DFT results

We ran r2SCAN meta-GGA on tetragonal InCe2Ge2 (P4/mbm) and found that its interband part of Im ε(ω) at a photon energy of 3 eV is 17 and its interband part of Im ε(ω) at a photon energy of 5 eV is 7.9.
We ran r2SCAN meta-GGA on tetragonal RhRu3La2Ge4 (P-4m2) and found that its interband part of Im ε(ω) at a photon energy of 3 eV is 11 and its interband part of Im ε(ω) at a photon energy of 5 eV is 10.